DFT results

## beta-Zr
r2SCAN results
volume of the conventional unit cell (2 atoms): 45.91 Å³
volume per atom: 22.95 Å³

## Cs2 Cu3 F12 Zr1 (R-3m, No. 166)
HSE06 results
unit cell volume (hexagonal axes): 939.6 Å³
number of atoms in the cell: 54
volume per atom: 17.40 Å³

## Ga5 Zn1 (P4/mmm, No. 123)
r2SCAN results
cell volume (6 atoms): 103.1 Å³

## As1 Cl1 N1 Na1 (R3m, No. 160)
PBEsol results
unit-cell volume (hexagonal axes): 189.0 Å³
number of atoms in the cell: 12

## FeIr4 (R-3m)
r2SCAN results
conventional cell volume (hexagonal axes): 208.0 Å³
number of atoms in the cell: 15

## delafossite PdCoO2 (R-3m)
PBE results
unit cell volume (hexagonal axes, 12 atoms): 126.9 Å³

## Hg1 Se3 Te3 Zn5 (P3m1, No. 156)
MACE-MPA-0 (machine-learned potential) results
cell volume V (Z = 1): 334.8 Å³

## In1 Mn2 O4 (I4_1/amd, No. 141)
r2SCAN+U results
unit cell volume (28 atoms): 341.3 Å³